Calculated properties

r2SCAN with HSE06's shift run on glassy Ge₂₆Si₇Te₆₇ (at.%) (remark: a learned potential made the glass) finished: n at 1550 nm = 4.044
r2SCAN with HSE06's shift run on glassy Sb₁₄Te₈₆ (at.%) finished: n at 1550 nm = 4.911
r2SCAN with HSE06's shift run on glassy Ge₄₈Te₃₄Se₁₈ (at.%) (remark: a learned potential made the glass) finished: n at 1550 nm = 4.337
r2SCAN with HSE06's shift run on amorphous Ga11Te89 (remark: a learned potential made the glass) finished: n at 1550 nm = 4.746
r2SCAN with HSE06's shift run on glassy Ge₁₄As₈Sb₁₄Te₆₄ (at.%) (remark: a learned potential made the glass) finished: n at 1550 nm = 4.643
r2SCAN with HSE06's shift run on glassy Ge₂₅Sb₂₀Te₂₂Se₃₃ (at.%) (remark: a learned potential made the glass) finished: n at 1550 nm = 3.833
r2SCAN with HSE06's shift run on amorphous Sb24Si13Te63 (remark: a learned potential made the glass) finished: n at 1550 nm = 3.935
r2SCAN with HSE06's shift run on glassy Sb₅₉Se₄₁ (at.%) (remark: a learned potential made the glass) finished: n at 1550 nm = 4.495
r2SCAN with HSE06's shift run on amorphous Ge30Sb16Se54 (remark: a learned potential made the glass) finished: n at 1550 nm = 3.321
r2SCAN with HSE06's shift run on glassy Ge₄₀Si₈Se₅₂ (at.%) (remark: a learned potential made the glass) finished: n at 1550 nm = 3.194
r2SCAN with HSE06's shift run on amorphous Ge29Sb20Te51 (remark: a learned potential made the glass) finished: n at 1550 nm = 4.837
r2SCAN with HSE06's shift run on glassy Ga₂₉Ge₁₂Te₅₉ (at.%) (remark: a learned potential made the glass) finished: n at 1550 nm = 3.500